{"compound": "Zr₂CN(100) surface", "space_group": "P4/mmm", "system": "top layer half a plane of ZrC, then ZrN", "method": "r²SCAN", "surface relaxation Δz of the outer Zr atoms (relative to the slab center, outward positive) [Å]": -0.27, "surface relaxation Δz of the outer C atoms (relative to the slab center, outward positive) [Å]": -0.13}
{"compound": "RbGdP2Se6", "space_group": "P21", "method": "r²SCAN+rVV10", "average gadolinium spin moment with its induced spin polarisation included [μB]": 7}